Computed values

Task: estimate the r2SCAN with HSE06 band edges result for interstitial hydrogen in dilithium oxide (space group No. 62) (optimal growth conditions for forming the defect).
Answer: formation energy at the VBM for charge state +1 -1.37 eV, formation energy at the VBM for charge state 0 3.67 eV and formation energy at the VBM for charge state -1 6.85 eV

Q: What does PBEsol give for delafossite silver indium oxide (space group No. 166) (uniaxial strain ε = +2% along [11-20])?
A: The frequency of the lowest Γ-point optical mode (negative values denote imaginary frequencies) is 83.32 1/cm.

Task: estimate the r2SCAN result for Hf4 N8 Y3 (space group No. 166).
Answer: B_0 202 GPa

Task: estimate the r2SCAN+rVV10 result for K2 Np1 Sc1 Se4 (space group No. 10).
Answer: average QTAIM atomic volume of K 21.2 Å^3, average QTAIM atomic volume of Sc 11.4 Å^3, average QTAIM atomic volume of Np 21.8 Å^3 and average QTAIM atomic volume of Se 37.2 Å^3

Task: estimate the r2SCAN result for Au3 Pt1 Ti8 (space group No. 123).
Answer: real part of the dielectric constant at a wavelength of 633 nm -2.5 and ε″(633 nm) 26

Task: estimate the r2SCAN+rVV10 result for Hf1 Rb2 Se3 (space group No. 63).
Answer: density 4.84 g/cm^3, energy relative to competing phases -55 meV atom⁻¹ and cohesive energy 4.31 eV per atom

Task: estimate the r2SCAN result for Cs1 Np1 O5 Rb2 (space group No. 71).
Answer: E_g (r2SCAN, no SOC) 1.32 eV

Task: estimate the r2SCAN+rVV10 result for BaNbS4 (space group C2/c).
Answer: interband ε_2 at 3 eV 5.7 and interband ε_2 at 5 eV 6.7

Task: estimate the r2SCAN+rVV10 with HSE06 band edges result for trigonal MgCl2(0001)/monoclinic ZrSe3(001).
Answer: valence band step from ZrSe3 to MgCl2 -3.23 eV and conduction band step from ZrSe3 to MgCl2 2.83 eV

Task: estimate the r2SCAN result for ZnIn5Sn2O12 (space group I212121).
Answer: G 60 GPa and Young's modulus E 161 GPa

Task: estimate the r2SCAN result for Ba1 Ga4 Ir1 (space group No. 51).
Answer: C44 36.7 GPa, C55 18.9 GPa and C66 56.0 GPa

Task: estimate the r2SCAN result for Ce4PuS10 (space group I4/m).
Answer: Pu spin moment magnitude (with SOC) 3.91 Bohr magnetons

Task: estimate the HSE06+BSE result for CsBrF2 (space group R-3m) (+0.75% biaxial strain in the (0001) plane).
Answer: binding energy E_bind of the lowest momentum-direct exciton 3.106 eV and lowest dipole-allowed exciton energy 3.570 eV

Task: estimate the r2SCAN result for C5 Ta1 Ti5 (space group No. 12).
Answer: B_0 240 GPa

Task: estimate the r2SCAN+rVV10 with HSE06 band edges result for zirconium substituting for indium in cubic indium monophosphide (space group No. 216) (optimal growth conditions for forming the defect) (remark: further charges may be stable).
Answer: formation energy at the VBM for charge state +1 1.06 eV, formation energy at the VBM for charge state 0 2.42 eV and formation energy at the VBM for charge state -1 4.35 eV

Q: What does r2SCAN+rVV10 shifted to the HSE06 gap give for C9H4CoN2O4 (space group No. 14)?
A: The direct absorption onset at α = 1 μm⁻¹ is 4.22 eV, the theoretical onset energy in excess of the band gap E_g is 0.16 eV, the direct absorption onset at α = 10 μm⁻¹ is 5.24 eV, the coefficient of direct absorption for 589 nm light is 0.00 per μm and the photovoltaic efficiency limit of a 0.5 μm film from direct optical transitions is 0.0 %.